Simulation summary

formula & symmetry & system & experimental value & method & remark & result \\
\hline
TiRuPtCu & Pmmm & - & - & DFT (r2SCAN) & - & reflectance (λ = 450 nm) 66 %; reflectance (λ = 550 nm) 65 %; reflectance (λ = 633 nm) 63 %; reflectance (λ = 650 nm) 62 % \\
RbCuScBr6 & P1 & - & - & r2SCAN+U+rVV10 & - & antiferromagnetic ordering temperature 5.3 K; mean-field ordering temperature 8.5 K; asymptotic Curie temperature -4.5 K; energy width of the spin-wave spectrum 5.4 meV; highest magnon speed 3.4 km/s; slowest magnon speed 1.2 km/s \\
ordered Ba0.5Sr0.5PtSn2 & Amm2 & - & - & DFT (r2SCAN) & - & absolute value of the nuclear quadrupole coupling constant of strontium 31.9 MHz; highest zero-field quadrupole resonance frequency of the Sr nuclei 4.88 MHz \\
zirconium molybdate & P-3m1 & - & - & r2SCAN+rVV10 & - & percentage lattice strain Δa/a at 1% volume dilatation -0.13; % change in c per 1% change in cell volume 1.25 \\
Lu2Sn2O7(110)/rhombohedral GeTe(11-20) heterojunction & - & - & - & r2SCAN+rVV10 with HSE06 band edges & - & valence band offset ΔEv (positive if lower in GeTe) -4.00 eV; conduction band offset ΔEc (positive if lower in GeTe) -0.254 eV \\
monoclinic HfO2 & P21/c & Ca on Hf's site next to interstitial F & - & hybrid DFT (HSE06) & Ca_Hf–F_i(-1) can rearrange into a lower defect; the host may rearrange around Ca_Hf–F_i(-1); Ca_Hf–F_i can rearrange into a lower defect; the host may rearrange around Ca_Hf(0); the host may rearrange around F_i(0); F_i can rearrange into a lower defect & pairing energy for neutral pair from neutral constituents (isolated defects minus complex) 0.76 eV \\
silica & I-43m & - & SiO2 (amorphous, fused quartz): density 2200 kg/m³, or 2.2 g/cm³ (298 K); SiO2 (α-quartz, P3121): cohesive energy 1857 kJ/mol, or 6.416 eV per atom (298 K, atomisation enthalpy at 25 °C) & DFT (r2SCAN) & - & mass density 1.77 g/cm^3; atomization energy per atom 6.46 eV/atom \\
BaSi7P10 & P1 & n-type carriers & - & r2SCAN + SOC & The undoped crystal's own electrons and holes change the coefficient by 10 μV/K or more up to 10¹⁸ per cm³ at 900 K, and the second set's often at heavier doping and lower temperature too. Those values hang on the gap, and on giving electrons and holes the same relaxation time. r2SCAN usually makes a gap too narrow. HSE06 gives these bands a gap of 1.38 eV & Seebeck coefficient (1e+18 cm⁻³ doping, 600 K) -560 μV/K; Seebeck coefficient (1e+19 cm⁻³ doping, 600 K) -366 μV/K; Seebeck coefficient (1e+20 cm⁻³ doping, 600 K) -196 μV/K; Seebeck coefficient (1e+21 cm⁻³ doping, 600 K) -74 μV/K \\
SrNi2Si2 & Cmcm & - & - & DFT (r2SCAN) & - & cell volume per atom 18.0 Å³/atom \\
MoNiPdPt & P4mm & - & - & DFT (r2SCAN) & - & Fermi-level DOS including spin-orbit effects 0.71 per eV per atom \\
langasite-type CTAS & - & - & - & DFT (r2SCAN) & - & cell volume per atom 11.9 Å³/atom \\
CaRh2GaGe & I4mm & - & - & DFT (r2SCAN) & - & length of lattice vector a 4.194 Å; cell length c 10.23 Å \\
BaCuBi & P63/mmc & - & - & r2SCAN+rVV10 & - & calculated energy gap 0.00 eV \\
ordered MoTe0.5Se0.5S & P3m1 & - & - & hybrid DFT (HSE06) & - & bandgap calculated with spin–orbit coupling (SOC) 0.00 eV \\
Nd4C3O4 & P2/m & - & - & hybrid DFT (HSE06) & 4f levels left out & calculated minimum direct band gap 2.04 eV \\
La12In3Sn & P4/mmm & - & - & DFT (r2SCAN) & - & K0 37 GPa \\